compound & space group & theory & remark & B/G & vl [km s⁻¹] & transverse sound velocity [km s⁻¹] & average sound velocity [km s⁻¹] & Debye temperature TD [K] & κ_min [W/mK] & experiment \\
\hline
ScPt4In3 & I4/mmm & r²SCAN & metallic, and in good metals electrons carry most of the heat & 6.21 & 3.73 & 1.36 & 1.54 & 177 & 0.53 & - \\
Mg5TiIr6 & Immm & r²SCAN & metallic, and in good metals electrons carry most of the heat & 1.92 & 4.82 & 2.68 & 2.98 & 362 & 0.94 & - \\
VO2 & C2/c & r²SCAN+U & - & 1.74 & 6.83 & 3.89 & 4.33 & 564 & 1.6 & VO2 (phase not stated): Debye temperature = 700 K (powder, calorimetric, insulating phase, evaluated at 150 K) \\
C12H16AgBF4N4O2 & P-4 & r²SCAN+rVV10 & - & 2.69 & 3.56 & 1.78 & 1.99 & 274 & 0.85 & - \\
Ti2CrSi6 & C222 & r²SCAN & metallic, and in good metals electrons carry most of the heat & 1.19 & 8.92 & 5.62 & 6.18 & 779 & 2.0 & - \\
In2AsSe & R-3m & r²SCAN & metallic, and in good metals electrons carry most of the heat & 1.87 & 4.14 & 2.31 & 2.57 & 267 & 0.59 & - \\
Hf2TaRh & P4/mmm & r²SCAN & metallic, and in good metals electrons carry most of the heat & 2.43 & 4.26 & 2.19 & 2.46 & 277 & 0.69 & - \\
SrLaTe2 & P-3m1 & r²SCAN+rVV10 & metallic, and in good metals electrons carry most of the heat & 1.95 & 3.73 & 2.06 & 2.30 & 209 & 0.41 & - \\
SrZn2GaAl & I4mm & r²SCAN & metallic, and in good metals electrons carry most of the heat & 1.59 & 4.61 & 2.69 & 2.99 & 325 & 0.74 & - \\
HfNi2Si2 & P4/nmm & r²SCAN & metallic, and in good metals electrons carry most of the heat & 2.72 & 5.71 & 2.84 & 3.18 & 400 & 1.1 & - \\
KFeBP2O8(OH) & P21/c & r²SCAN+U & - & 1.52 & 5.18 & 3.07 & 3.40 & 441 & 1.2 & - \\
Ba3In2WO9 & Immm & r²SCAN & - & 1.84 & 5.74 & 3.22 & 3.59 & 438 & 1.1 & - \\